DFT results

| Formula | Space group | Theory | Result |
|---|---|---|---|
| Ca4NPd2 | I4/mmm | DFT (PBEsol) | cell volume 318.1 Å³; number of formula units Z 2 |
| F8SrY2 | C2/m | r2SCAN+rVV10 | cell volume (Z = 2) 286.0 Å³ |
| HfZr2NbO8 | I-42m | DFT (PBEsol) | cell volume 261.4 Å³; number of formula units Z 2; volume per atom 10.89 Å³ |
| C18H12CrF6 | P-1 | r2SCAN+rVV10 | cell volume (Z = 1) 358.2 Å³ |
| In3Li3Se4SiTe4 | Pc | r2SCAN+rVV10 | cell volume (Z = 2) 891.9 Å³; volume per atom 29.73 Å³ |
| KScS2 | R-3m | DFT (LDA) | cell volume (hexagonal axes, Z = 3) 256.3 Å³ |
| GdIr2KSe6 | P4/mmm | DFT (PBE) | cell volume 239.4 Å³; number of formula units Z 1; volume per atom 23.94 Å³ |
| Cu3Ti | Fm-3m | MACE-MPA-0 (machine-learned potential) | cell volume (Z = 4) 210.5 Å³ |
| CdMgSSe | P3m1 | DFT (r2SCAN) | cell volume 102.9 Å³; number of formula units Z 1; volume per atom 25.73 Å³ |
| Sc4NiAl12 | Im-3m | DFT (r2SCAN) | cell volume (34 atoms) 570.9 Å³ |
| β-LiAl | Fd-3m | DFT (PBEsol) | cell volume 252.5 Å³; number of atoms in the cell 16; volume per atom 15.78 Å³ |
| BiCs5Mo4O16 | C2/c | DFT (r2SCAN) | cell volume (Z = 4) 2103 Å³ |
| Fe2Sn2Y | I4/mmm | DFT (r2SCAN) | cell volume 204.8 Å³; number of atoms in the cell 10 |
| rutile O2Sn | P4_2/mnm | DFT (LDA) | cell volume 71.97 Å³; number of atoms in the cell 6; volume per atom 11.99 Å³ |
| Al2NP | P3m1 | DFT (PBE) | cell volume 61.05 Å³; number of atoms in the cell 4 |
| Hf2Ru | P4/mmm | HISS | cell volume (6 atoms) 112.4 Å³; volume per atom 18.73 Å³ |